Calculated properties

WRu5, (10-10) film, about 8 Å thick ({11-20} on the underlying hexagonal axes), with Co for the outermost Ru by DFT-LDA => mean density of states in a window of roughly ±0.2 eV centred on EF 1.407 states/eV per atom, spin polarisation in the vicinity of the Fermi level -23.30 %, largest local magnetic moment (spin contribution) 1.518 Bohr magnetons